Q: What does r2SCAN meta-GGA give for As4HfPd4Ti2 (Pm, no. 6)?
A: The dNN(Pd–As) is 2.43 Å, the dNN(Ti–As) is 2.63 Å and the dNN(Hf–As) is 2.64 Å.

Q: What does r2SCAN meta-GGA give for TbPdAl (P-62m)?
A: The intrinsic resistivity at 300 K is 39.0 μΩ·cm.

Q: What does r2SCAN+rVV10 give for the NiTe2 (0001) [P-3m1]/Pt (111) [Fm-3m] interface?
A: The work of separation is 2.20 J/m², the shortest nearest-neighbor distance across the interface is 2.56 Å and the contact potential difference Φ(NiTe2) − Φ(Pt) is -1.17 eV.

Q: What does r2SCAN + SOC give for CsSiTe3 (Cc, no. 9)?
A: The valence-band spin-splitting energy is 5 meV, the coefficient α of the SOC-induced valence-band spin splitting is 0.14 eV Å, the conduction band spin-splitting energy is 4 meV and the conduction band spin splitting parameter αc is 0.11 eV Å.